Simulation summary

Y2Ni3CuP4 (P-4m2); r2SCAN; plasma frequency 3.56 eV; root-mean-square Fermi velocity 4.88 ×10⁵ m/s; electrical resistivity times electron MFP 20.2 ×10⁻¹⁶ Ω m²; ωp,min 2.96 eV; maximum plasma frequency 3.83 eV; figure of merit ρλ along the optimal transport axis 17.5 ×10⁻¹⁶ Ω m²
Ru5CuAl6 (Immm); r2SCAN; plasma frequency 4.07 eV; root-mean-square Fermi velocity 4.68 ×10⁵ m/s; electrical resistivity times electron MFP 15.4 ×10⁻¹⁶ Ω m²; ωp,min 3.08 eV; maximum plasma frequency 4.69 eV; figure of merit ρλ along the optimal transport axis 12.9 ×10⁻¹⁶ Ω m²